strontium hafnium niobium oxide (Sr2HfNbO6) (P4/mmm) / DFT (r2SCAN) / elastic constant (C11) 372 GPa / elastic constant (C12) 87.2 GPa / elastic constant (C13) 88.1 GPa / elastic constant (C33) 348 GPa / elastic constant (C44) 73.4 GPa / elastic constant (C66) 74.4 GPa
Li3Ni3O3F5 (Cm) / r2SCAN+U shifted to the HSE06 gap / refractive index at long wavelengths 1.93 / electronic permittivity 3.74 / refractive index at 589 nm 2.25 / birefringence at long wavelengths 0.508 / birefringence at 589 nm 0.962 / onset of direct absorption at 1 per μm 2.26 eV